- Y<sub>2</sub>GeS (space group R-3m): r2SCAN elastic constant C<sub>11</sub> 128 GPa, elastic constant C<sub>12</sub> 45.5 GPa, elastic constant C<sub>13</sub> 48.4 GPa, elastic constant C<sub>33</sub> 130 GPa, elastic constant C<sub>44</sub> 64.2 GPa, elastic constant C<sub>14</sub> 13.2 GPa
- Cu<sub>2</sub>MnSnSe<sub>2</sub>S<sub>2</sub> (space group C2): r2SCAN elastic constant C<sub>11</sub> 96.2 GPa, elastic constant C<sub>12</sub> 56.4 GPa, elastic constant C<sub>13</sub> 44.9 GPa, elastic constant C<sub>22</sub> 84.3 GPa, elastic constant C<sub>23</sub> 58.1 GPa, elastic constant C<sub>33</sub> 95.7 GPa
- CaYPt2 (space group Pmn21): r2SCAN elastic constant C<sub>44</sub> 31.5 GPa, elastic constant C<sub>55</sub> 47.0 GPa, elastic constant C<sub>66</sub> 43.8 GPa
- Zr<sub>4</sub>C<sub>3</sub>P (space group P6<sub>3</sub>/mmc): r2SCAN elastic constant C<sub>11</sub> 377 GPa, elastic constant C<sub>12</sub> 105 GPa, elastic constant C<sub>13</sub> 117 GPa, elastic constant C<sub>33</sub> 392 GPa, elastic constant C<sub>44</sub> 162 GPa
- Ag2CuAsO4 (space group P1): r2SCAN elastic constant C<sub>24</sub> -3.4 GPa, elastic constant C<sub>25</sub> -15.4 GPa, elastic constant C<sub>26</sub> -2.7 GPa, elastic constant C<sub>34</sub> -10.5 GPa, elastic constant C<sub>35</sub> -14.5 GPa, elastic constant C<sub>36</sub> 8.8 GPa
- Sr<sub>6</sub>NbO<sub>8</sub> (space group Fm-3m): r2SCAN elastic constant C<sub>11</sub> 180 GPa, elastic constant C<sub>12</sub> 51.2 GPa, elastic constant C<sub>44</sub> 52.6 GPa
- EuIn (space group P4/mmm): r2SCAN elastic constant C<sub>11</sub> 48.5 GPa, elastic constant C<sub>12</sub> 30.9 GPa, elastic constant C<sub>13</sub> 32.0 GPa, elastic constant C<sub>33</sub> 49.4 GPa, elastic constant C<sub>44</sub> 36.8 GPa, elastic constant C<sub>66</sub> 35.9 GPa
- Ba3Zn4Ge2 (space group C2/m): r2SCAN elastic constant C<sub>44</sub> 26.1 GPa, elastic constant C<sub>55</sub> 20.2 GPa, elastic constant C<sub>66</sub> 25.6 GPa, elastic constant C<sub>15</sub> -5.5 GPa, elastic constant C<sub>25</sub> 4.3 GPa, elastic constant C<sub>35</sub> -3.1 GPa
- SrCa<sub>3</sub>Al<sub>8</sub> (space group R3m): r2SCAN elastic constant C<sub>11</sub> 118 GPa, elastic constant C<sub>12</sub> 28.1 GPa, elastic constant C<sub>13</sub> 28.4 GPa, elastic constant C<sub>33</sub> 117 GPa, elastic constant C<sub>44</sub> 44.3 GPa, elastic constant C<sub>14</sub> -0.2 GPa
- SrGa2B2O7 (space group Cmcm): r2SCAN elastic constant C<sub>11</sub> 182 GPa, elastic constant C<sub>12</sub> 92.9 GPa, elastic constant C<sub>13</sub> 37.6 GPa, elastic constant C<sub>22</sub> 175 GPa, elastic constant C<sub>23</sub> 50.5 GPa, elastic constant C<sub>33</sub> 134 GPa
- Ca<sub>2</sub>TiWO<sub>6</sub> (space group P-1): r2SCAN+U elastic constant C<sub>24</sub> 4.6 GPa, elastic constant C<sub>25</sub> 2.3 GPa, elastic constant C<sub>26</sub> 1.8 GPa, elastic constant C<sub>34</sub> 38.5 GPa, elastic constant C<sub>35</sub> -16.3 GPa, elastic constant C<sub>36</sub> -24.6 GPa
- Mg<sub>2</sub>MnSe<sub>3</sub> (space group Imm2): r2SCAN+rVV10 elastic constant C<sub>11</sub> 78.5 GPa, elastic constant C<sub>12</sub> 31.6 GPa, elastic constant C<sub>13</sub> 45.9 GPa, elastic constant C<sub>22</sub> 78.8 GPa, elastic constant C<sub>23</sub> 46.3 GPa, elastic constant C<sub>33</sub> 64.6 GPa